- TiVB (P-62m): r²SCAN volume of the unit cell 104.3 Å³, number of atoms in the cell 9
- NbIn₄ (Im-3m): r²SCAN volume of the unit cell 277.7 Å³, number of atoms in the cell 10
- GeS (P6₃mc): r2SCAN+D4 volume of the unit cell 170.9 Å³, number of formula units Z 4
- La11AuNb4O28 (P1): HSE volume of the unit cell 654.3 Å³, number of formula units Z 1
- stannite-type CuMn₂InSe₄ (I-42m): r2SCAN+rVV10 volume of the unit cell 388.8 Å³, number of formula units Z 2, volume per atom 24.30 Å³
- Au₃AsS₄ (Pmn2₁): r²SCAN volume of the unit cell 409.3 Å³, number of atoms in the cell 16
- TiTaGe2As2 (P4mm): r²SCAN volume of the unit cell 100.3 Å³, number of formula units Z 1
- ordered PtGe₀.₃₇₅Si₀.₆₂₅ (Pm): PET-MAD-S 1.6 (machine-learned potential) volume of the unit cell 250.2 Å³, number of atoms in the cell 16
- Cd5S4Te (I-4m2): Stillinger-Weber (force field) volume of the unit cell 529.4 Å³, number of atoms in the cell 20
- PdCuIn4 (P4/mmm): HSE12s volume of the unit cell 129.4 Å³, number of formula units Z 1, volume per atom 21.57 Å³
- MoInB (Cmcm): r2SCAN+rVV10 volume of the unit cell 177.5 Å³, number of formula units Z 4, volume per atom 14.79 Å³
- Fe2ZrSi2 (I4/mmm): GGA-PBE volume of the unit cell (Z = 2) 138.1 Å³, volume per atom 13.81 Å³
- Cd5S4Se (I4/m): MACE-MPA-0 (machine-learned potential) volume of the unit cell 428.5 Å³, number of formula units Z 2
- TiWGe (P-62m): GGA-PBEsol volume of the unit cell 139.1 Å³, number of formula units Z 3, volume per atom 15.45 Å³
- Rb₃Pt₄Tl₄ (I-43m): r2SCAN+rVV10 volume of the unit cell 600.2 Å³, number of atoms in the cell 22
- LuAl₃N₄ (P3m1): PET-OMat-S (machine-learned potential) volume of the unit cell 96.76 Å³, number of formula units Z 1
- GeSi4C (Cm): GGA-PBEsol volume of the unit cell 199.6 Å³, number of atoms in the cell 12
- Mn₂TaO₆ (P4₂/mnm): r²SCAN volume of the unit cell (Z = 2) 185.8 Å³, volume per atom 10.32 Å³
- AlYO₃ (P3m1): vdW-DF-cx volume of the unit cell 58.65 Å³, number of formula units Z 1, volume per atom 11.73 Å³
- NaGeO₆I (P312): r²SCAN volume of the unit cell (9 atoms) 112.2 Å³
- Nd₃Ga₃Ge₂O₁₀S₃ (P-62c): HSE volume of the unit cell 646.8 Å³, number of atoms in the cell 42
- Cs₂MnCl₅Br (I4mm): r2SCAN+rVV10 volume of the unit cell (18 atoms) 525.6 Å³, volume per atom 29.20 Å³
- Zr₄Zn₂ON (Amm2): optPBE-vdW volume of the unit cell (16 atoms) 253.1 Å³, volume per atom 15.82 Å³
- In₇Sn₃ (C2/m): r²SCAN volume of the unit cell 560.6 Å³, number of atoms in the cell 20